Pb2Sn2Se2STe in Cm; DFT-r2SCAN; cell volume (16 atoms) 469.8 Å³; volume per atom 29.36 Å³
Mg4AsBr4Cl in P-6; DFT (LDA); cell volume (Z = 1) 263.3 Å³
Ca2MnPCl3 in P3m1; r2SCAN+rVV10; cell volume 343.7 Å³; number of formula units Z 2; volume per atom 24.55 Å³
PbHgZnTe3 in P3m1; DFT-PBE; cell volume 225.4 Å³; number of atoms in the cell 6; volume per atom 37.57 Å³